Simulation summary

SrVMoO6 (P1, No. 1) by r2SCAN+U -> volume of the unit cell 122.1 Å³, number of atoms in the cell 9
Mo2O5 (Cccm) by r2SCAN+U -> volume of the unit cell 1117 Å³, number of atoms in the cell 56
W3VGeSi7 (P4mm, No. 99) by DFT-PBEsol -> volume of the unit cell (Z = 1) 160.2 Å³
Co3Pd5 (P2/m) by DFT-PBEsol (remark: not the ground state) -> volume of the unit cell 105.9 Å³, number of formula units Z 1, volume per atom 13.23 Å³